compound & space group & method & remark & result \\
\hline
KLiC$_{12}$ & P6/mmm & r2SCAN meta-GGA & - & conventional cell volume (14 atoms) 143.4 Å³ \\
Li$_{2}$Co$_{3}$VO$_{8}$ & R$\bar{3}$m & MACE-MPA-0 (machine-learned potential) & - & conventional cell volume (hexagonal axes, 42 atoms) 407.2 Å³ \\
Y$_{3}$Zn$_{2}$In$_{3}$ & P$\bar{6}$2m & HSE06 hybrid DFT & doubtful: it relaxed to a cell whose proportions differ from the given one's by over 8% & conventional cell volume (8 atoms) 194.3 Å³; volume per atom 24.29 Å³ \\
Rb$_{3}$NbSe$_{3}$Te & Cmc2$_{1}$ & HSE06 hybrid DFT & - & conventional cell volume 1248 Å³; number of atoms in the cell 32; volume per atom 38.99 Å³ \\
SbGaS$_{2}$Se & Cm & DFT (PBEsol) & - & conventional cell volume (Z = 2) 277.2 Å³ \\
MgZr$_{3}$C$_{2}$ & P6$_{3}$/mmc & r2SCAN meta-GGA & - & conventional cell volume (12 atoms) 206.3 Å³ \\
CdGeSTe & R3m & DFT (PBEsol) & - & conventional cell volume (hexagonal axes, 12 atoms) 274.2 Å³ \\
MnZn$_{2}$CoSe$_{4}$ & P$\bar{4}$2m & MACE-MPA-0 (machine-learned potential) & doubtful: it relaxed to a cell whose proportions differ from the given one's by over 8% & conventional cell volume 185.2 Å³; number of atoms in the cell 8 \\
thallium bismuth disulfide & R$\bar{3}$m & r2SCAN+rVV10 & - & conventional cell volume (hexagonal axes) 321.0 Å³; number of atoms in the cell 12 \\
TiHf$_{5}$NiPt & Pmm2 & DFT (PBEsol) & - & conventional cell volume 144.7 Å³; number of atoms in the cell 8 \\
silicon dioxide & C2/c & DFT-LDA & - & conventional cell volume 306.9 Å³; number of formula units Z 8 \\
TiSn$_{2}$S$_{5}$Se & Cm & PET-OMat-S+D3(BJ) (machine-learned potential) & - & conventional cell volume 391.2 Å³; number of atoms in the cell 18 \\
VWRhNi & Pmmm & HSE12 & - & conventional cell volume (Z = 1) 51.84 Å³ \\
Zr$_{4}$AlCdC$_{2}$ & P$\bar{6}$m2 & r2SCAN meta-GGA & - & conventional cell volume (8 atoms) 143.1 Å³ \\
caesium chloride & P6$_{3}$/mmc & r2SCAN meta-GGA & - & conventional cell volume 171.3 Å³; number of formula units Z 2 \\
KGaTe$_{2}$ & I$\bar{4}$2d & AM05 & - & conventional cell volume (16 atoms) 587.5 Å³ \\
ScInAl2O6 & R3 & DFT (PBE) & - & conventional cell volume (hexagonal axes, 30 atoms) 317.8 Å³ \\
Na$_{2}$LiSe$_{3}$ & Cm & DFT (PBEsol) & - & conventional cell volume 588.5 Å³; number of formula units Z 4 \\
Ag$_{5}$Li$_{4}$ & I4/mmm & DFT (PBEsol) & - & conventional cell volume 308.3 Å³; number of atoms in the cell 18 \\
Cr2AlC MAX phase & P63/mmc & HSEsol & - & conventional cell volume (8 atoms) 89.28 Å³ \\
Zr2MnIr2RhAl2 & P-4m2 & HSE03 & - & conventional cell volume 121.4 Å³; number of atoms in the cell 8; volume per atom 15.17 Å³ \\
Li3InBr6 & C2/m & HSEsol & - & conventional cell volume 500.6 Å³; number of atoms in the cell 20; volume per atom 25.03 Å³ \\
CaGa$_{2}$P$_{2}$ & P6$_{3}$/mmc & r2SCAN+rVV10 & - & conventional cell volume (10 atoms) 207.2 Å³ \\
Pt2SSe3 & Cm & r2SCAN+D3(BJ) & - & conventional cell volume 492.5 Å³; number of atoms in the cell 24 \\